Calculations on NbTaRb2O6 in P4/mmm with PET-OMAD-S (machine-learned potential) yield a volume of the conventional unit cell of 130.4 Å³ and a number of formula units Z of 1.

With EAM (force field), we obtain for AgCo in Pmmn (remark: doubtful: it relaxed to a cell whose proportions differ from the given one's by over 8%) a cell volume V (Z = 2) of 57.05 Å³.

Calculations on Zn3S2Se in P63mc with Stillinger-Weber (force field) yield a unit cell volume (Z = 2) of 250.5 Å³ and a volume per atom of 20.88 Å³.

With DFT-PBEsol, we obtain for Sc6Al2CO in Fm-3m a conventional cell volume of 681.4 Å³, a number of atoms in the cell of 40 and a volume per atom of 17.03 Å³.

Calculations on AlCaSiH in P3m1 with DFT (r2SCAN) yield a unit cell volume (Z = 1) of 69.81 Å³ and a volume per atom of 17.45 Å³.

With DFT (r2SCAN), we obtain for Sr2Pd5In4 in Fmmm a cell volume V (Z = 4) of 1001 Å³.

Calculations on InSeCl in P21/m with r²SCAN+rVV10 yield a unit cell volume of 161.4 Å³ and a number of atoms in the cell of 6.

With DFT (r2SCAN), we obtain for PO2 in R3m a volume of the conventional unit cell (hexagonal axes, Z = 6) of 269.6 Å³ and a volume per atom of 14.98 Å³.